DFT results

compound & functional & remark & thermal conductivity at 300 K from Allen-Feldman theory [W/m-K] & thermal diffusivity (300 K) [mm²/s] \\
\hline
non-crystalline Si$_{28.8}$P$_{3.9}$O$_{67.3}$ & r2SCAN+rVV10 & a learned potential made the glass; this method failed its lab check; its conductivities tend to be low & 0.940 & 0.553 \\
non-crystalline antimony-selenium (39 at.% Sb and 61 at.% Se) & r2SCAN+rVV10 & a learned potential made the glass; this method failed its lab check; its conductivities tend to be low & 0.179 & 0.136 \\
non-crystalline indium-germanium-selenium (5 at.% In, 36 at.% Ge and 59 at.% Se) & r2SCAN+rVV10 & a learned potential made the glass; this method failed its lab check; its conductivities tend to be low & 0.179 & 0.128 \\
amorphous Hf68Zr17Al10Si5 oxynitride with 50% N & r2SCAN+rVV10 & a learned potential made the glass; this method failed its lab check; its conductivities tend to be low & 0.795 & 0.329 \\
non-crystalline Hf$_{19.3}$Zr$_{14}$O$_{66.7}$ & r2SCAN+rVV10 & a learned potential made the glass; this method failed its lab check; its conductivities tend to be low & 0.906 & 0.358 \\
non-crystalline SiC$_{0.667}$ (ρ = 2.266 g/cm³) & r2SCAN+rVV10 & a learned potential made the glass; this method failed its lab check; its conductivities tend to be low & 0.816 & 0.470 \\
non-crystalline SiSe & r2SCAN+rVV10 & a learned potential made the glass; this method failed its lab check; its conductivities tend to be low & 0.208 & 0.159 \\
amorphous Al41Si26Mg19Sr14 oxide & r2SCAN+rVV10 & a learned potential made the glass; this method failed its lab check; its conductivities tend to be low & 0.959 & 0.448 \\
amorphous Bi70Nb14Ta9Ti7 oxide & r2SCAN+rVV10 & a learned potential made the glass; this method failed its lab check; its conductivities tend to be low & 0.560 & 0.269 \\
non-crystalline Y$_{14.6}$Si$_{12.4}$Al$_{10.5}$O$_{62.5}$ & r2SCAN+rVV10 & a learned potential made the glass; this method failed its lab check; its conductivities tend to be low & 0.840 & 0.382 \\
non-crystalline Al$_{32.8}$Y$_{7.2}$O$_{60}$ & r2SCAN+rVV10 & a learned potential made the glass; this method failed its lab check; its conductivities tend to be low & 1.23 & 0.511 \\
non-crystalline Al$_{45.2}$O$_{29.1}$N$_{25.8}$ & r2SCAN+rVV10 & a learned potential made the glass; this method failed its lab check; its conductivities tend to be low & 1.57 & 0.655 \\
amorphous Al0.8Ca0.2O0.685N0.476 & r2SCAN+rVV10 & a learned potential made the glass; this method failed its lab check; its conductivities tend to be low & 1.28 & 0.557 \\
non-crystalline Ti$_{29.1}$Ta$_{3.6}$O$_{67.3}$ & r2SCAN+rVV10 & a learned potential made the glass; this method failed its lab check; its conductivities tend to be low & 1.09 & 0.418 \\
non-crystalline Zr$_{17.7}$Hf$_{15.7}$O$_{66.7}$ & r2SCAN+rVV10 & a learned potential made the glass; this method failed its lab check; its conductivities tend to be low & 0.925 & 0.364 \\
non-crystalline Si$_{20}$Mg$_{7.3}$P$_{7.3}$O$_{65.5}$ & r2SCAN+rVV10 & a learned potential made the glass; this method failed its lab check; its conductivities tend to be low & 0.852 & 0.456 \\
non-crystalline SiN$_{0.124}$ (ρ = 2.247 g/cm³) & r2SCAN+rVV10 & a learned potential made the glass; this method failed its lab check; its conductivities tend to be low & 0.733 & 0.445 \\
non-crystalline Al$_{19.3}$Ti$_{9.6}$Zr$_{4.8}$Bi$_{3.3}$O$_{62.9}$ & r2SCAN+rVV10 & a learned potential made the glass; this method failed its lab check; its conductivities tend to be low & 1.10 & 0.443 \\
non-crystalline Hf$_{23.4}$Al$_{9.4}$Zr$_{2.1}$O$_{65.1}$ & r2SCAN+rVV10 & a learned potential made the glass; this method failed its lab check; its conductivities tend to be low & 0.879 & 0.341 \\
non-crystalline germanium-phosphorus-selenium-sulfur (23 at.% Ge, 7 at.% P, 39 at.% Se and 31 at.% S) & r2SCAN+rVV10 & a learned potential made the glass; this method failed its lab check; its conductivities tend to be low & 0.144 & 0.111 \\
non-crystalline Si$_{27.7}$Li$_{11.3}$O$_{61}$ & r2SCAN+rVV10 & a learned potential made the glass; this method failed its lab check; its conductivities tend to be low & 1.00 & 0.500 \\
amorphous Si44Al33Ca23 oxynitride with 50% N & r2SCAN+rVV10 & a learned potential made the glass; this method failed its lab check; its conductivities tend to be low & 1.09 & 0.506 \\
non-crystalline germanium-antimony-sulfur (8 at.% Ge, 22 at.% Sb and 70 at.% S) & r2SCAN+rVV10 & a learned potential made the glass; this method failed its lab check; its conductivities tend to be low & 0.173 & 0.127 \\
non-crystalline In$_{15.1}$Sn$_{9.7}$Ge$_{6.5}$Si$_{4.7}$O$_{64.2}$ & r2SCAN+rVV10 & a learned potential made the glass; this method failed its lab check; its conductivities tend to be low & 0.694 & 0.291 \\
non-crystalline Si$_{27}$Ba$_{9.5}$O$_{63.5}$ & r2SCAN+rVV10 & a learned potential made the glass; this method failed its lab check; its conductivities tend to be low & 0.630 & 0.365 \\
non-crystalline Zn$_{21.7}$In$_{15.5}$Ga$_{7.1}$O$_{55.7}$ & r2SCAN+rVV10 & a learned potential made the glass; this method failed its lab check; its conductivities tend to be low & 0.796 & 0.302 \\
non-crystalline GeS$_3$ & r2SCAN+rVV10 & a learned potential made the glass; this method failed its lab check; its conductivities tend to be low & 0.178 & 0.139 \\
non-crystalline Hf$_{29.7}$Zr$_{3.7}$O$_{66.7}$ & r2SCAN+rVV10 & a learned potential made the glass; this method failed its lab check; its conductivities tend to be low & 0.873 & 0.342 \\
non-crystalline germanium-arsenic-tellurium-selenium (24 at.% Ge, 10 at.% As, 58 at.% Te and 8 at.% Se) & r2SCAN+rVV10 & a learned potential made the glass; this method failed its lab check; its conductivities tend to be low & 0.124 & 0.103 \\
non-crystalline SiC$_{0.156}$N$_{0.406}$ (ρ = 2.445 g/cm³) & r2SCAN+rVV10 & a learned potential made the glass; this method failed its lab check; its conductivities tend to be low & 0.880 & 0.491 \\
amorphous Si84Sr16 oxynitride with 73% N & r2SCAN+rVV10 & a learned potential made the glass; this method failed its lab check; its conductivities tend to be low & 0.962 & 0.501 \\
non-crystalline Ti$_{22.6}$Ga$_{4.5}$La$_{4.2}$Hf$_{3.5}$O$_{65.2}$ & r2SCAN+rVV10 & a learned potential made the glass; this method failed its lab check; its conductivities tend to be low & 1.01 & 0.389 \\